[SevenNet-l3i5+D3(BJ) (machine-learned potential)] Bi2OS2 (space group C2/m, No. 12), 2D slab, 1L: cleaving energy = 0.5 J/m²
[r2SCAN meta-GGA] CaRh3GaGe (space group P-6m2, No. 187): Vzz at the Ca nucleus = 1.14 ×10²¹ V/m², electric field gradient asymmetry η at the calcium nucleus = 0.00, magnitude of CQ(Ca) = 1.12 MHz, Ca NQR frequency ν_NQR (highest line) = 0.240 MHz, Vzz at the Rh nucleus = 7.71 ×10²¹ V/m², electric field gradient asymmetry η at the rhodium nucleus = 0.28
[r2SCAN meta-GGA] ZnSeO3 (space group P2_1/c, No. 14), temperature: 300 K: median speed of heat-carrying phonons along the lowest-κ direction = 1.3 km/s, κ-weighted median phonon lifetime for transport along the least conductive direction = 13 ps
[r2SCAN+rVV10] InGaP2(112) (P-4m2) [zincblende (110)]/InGaSb2(100) (P-4m2) [zincblende (110)]: work of separation = 0.735 J/m², shortest interfacial contact distance = 2.55 angstrom, interface dipole = 0.377 eV